B19 MoPt was studied in PBEsol+DMFT, where its largest lasting moment of a d shell in the paramagnet equals 0.107 μB, its largest instantaneous moment of a d shell equals 1.751 μB and its mass enhancement of the quasiparticles equals 1.084.
tetragonal Sc2TiMnSi2 (P-4m2, tetragonal) was studied in PBEsol+DMFT, where its largest lasting moment of a d shell in the paramagnet equals 0.928 μB, its largest instantaneous moment of a d shell equals 2.206 μB and its mass enhancement of the quasiparticles equals 1.422.
Within PBEsol+DMFT, monoclinic CoFe3PdNi (Pm, monoclinic) is found to have a largest lasting moment of a d shell in the paramagnet of 2.297 μB and a largest instantaneous moment of a d shell of 2.621 μB.
Within PBEsol+DMFT, NaRhSe2 (R-3m) is found to have a largest lasting moment of a d shell in the paramagnet of 0.036 μB and a largest instantaneous moment of a d shell of 1.164 μB.
A neutral Al vacancy (12-fold site) in trigonal CoAl3 (P-3m1, trigonal) (36-site supercell) was studied in PBEsol+DMFT, where its largest lasting moment of a d shell in the paramagnet equals 0.353 μB and its largest instantaneous moment of a d shell equals 1.396 μB.
monoclinic MnGaB (C2/m, monoclinic) was studied in PBEsol+DMFT, where its largest lasting moment of a d shell in the paramagnet equals 0.257 μB, its largest instantaneous moment of a d shell equals 1.908 μB and its mass enhancement of the quasiparticles equals 1.384.
tetragonal Mn4Co5Ni (P4/mmm, tetragonal) was studied in PBEsol+DMFT, where its largest lasting moment of a d shell in the paramagnet equals 3.116 μB and its largest instantaneous moment of a d shell equals 3.377 μB.
LaPd2 (Fd-3m) was studied in PBEsol+DMFT, where its largest lasting moment of a d shell in the paramagnet equals 0.013 μB, its largest instantaneous moment of a d shell equals 0.722 μB and its mass enhancement of the quasiparticles equals 1.015.
Within PBEsol+DMFT, tetragonal TiTa2Al2 (P4/mbm, tetragonal) is found to have a largest lasting moment of a d shell in the paramagnet of 0.143 μB, a largest instantaneous moment of a d shell of 1.597 μB and a mass enhancement of the quasiparticles of 1.066.
Within PBEsol+DMFT, triclinic AuCoF6 (P-1, triclinic) is found to have a largest lasting moment of a d shell in the paramagnet of 3.777 μB and a largest instantaneous moment of a d shell of 3.805 μB.
Within PBEsol+DMFT, tetragonal CoAl2Cu (P4/mmm, tetragonal) is found to have a largest lasting moment of a d shell in the paramagnet of 0.291 μB, a largest instantaneous moment of a d shell of 1.322 μB and a mass enhancement of the quasiparticles of 1.499.
Within PBEsol+DMFT, FeRh5 (P2/m) is found to have a largest lasting moment of a d shell in the paramagnet of 2.419 μB and a largest instantaneous moment of a d shell of 2.764 μB.
Within PBEsol+DMFT, cubic MnRhCoSi (F-43m, cubic) is found to have a largest lasting moment of a d shell in the paramagnet of 3.617 μB and a largest instantaneous moment of a d shell of 3.762 μB.
Within PBEsol+DMFT, orthorhombic Fe4PtNi (Cmmm, orthorhombic) is found to have a largest lasting moment of a d shell in the paramagnet of 1.917 μB, a largest instantaneous moment of a d shell of 2.454 μB and a mass enhancement of the quasiparticles of 4.157.
Within PBEsol+DMFT, MnCu3Al2 (P4/mmm) (on the lattice of MnRu3Al2) is found to have a largest lasting moment of a d shell in the paramagnet of 3.468 μB and a largest instantaneous moment of a d shell of 3.616 μB.
Within PBEsol+DMFT, orthorhombic TiMoAl2 (Imm2, orthorhombic) is found to have a largest lasting moment of a d shell in the paramagnet of 0.152 μB, a largest instantaneous moment of a d shell of 1.761 μB and a mass enhancement of the quasiparticles of 1.159.
Within PBEsol+DMFT, tetragonal Nb4W (I4/m, tetragonal) is found to have a largest lasting moment of a d shell in the paramagnet of 0.115 μB, a largest instantaneous moment of a d shell of 1.733 μB and a mass enhancement of the quasiparticles of 1.096.
Within PBEsol+DMFT, orthorhombic Mg5BeNiO8 (Immm, orthorhombic) is found to have a largest lasting moment of a d shell in the paramagnet of 0.047 μB and a largest instantaneous moment of a d shell of 1.165 μB.
Co2PdSi2 (P3m1) was studied in PBEsol+DMFT, where its largest lasting moment of a d shell in the paramagnet equals 1.850 μB and its largest instantaneous moment of a d shell equals 1.964 μB.
SrSc2TiO6 (P-3m1) (on the lattice of SrSc2HfO6) was studied in PBEsol+DMFT, where its largest lasting moment of a d shell in the paramagnet equals 0.000 μB and its largest instantaneous moment of a d shell equals 1.141 μB.
cubic RuIr7 (Fm-3m, cubic) was studied in PBEsol+DMFT, where its largest lasting moment of a d shell in the paramagnet equals 0.133 μB, its largest instantaneous moment of a d shell equals 1.574 μB and its mass enhancement of the quasiparticles equals 1.036.
monoclinic NiTi (P21/m, monoclinic) (shear strain of +1.2% between the [100] and [010] directions) was studied in PBEsol+DMFT, where its largest lasting moment of a d shell in the paramagnet equals 0.129 μB, its largest instantaneous moment of a d shell equals 1.630 μB and its mass enhancement of the quasiparticles equals 1.211.
hexagonal Ru2B3 (P63/mmc, hexagonal) (pressure: 15 GPa) was studied in PBEsol+DMFT, where its largest lasting moment of a d shell in the paramagnet equals 0.041 μB, its largest instantaneous moment of a d shell equals 1.504 μB and its mass enhancement of the quasiparticles equals 1.104.
Within PBEsol+DMFT, orthorhombic Co5GaC2 (Immm, orthorhombic) (+1% biaxial strain in (001), no Poisson relaxation) is found to have a largest lasting moment of a d shell in the paramagnet of 0.491 μB, a largest instantaneous moment of a d shell of 1.528 μB and a mass enhancement of the quasiparticles of 1.565.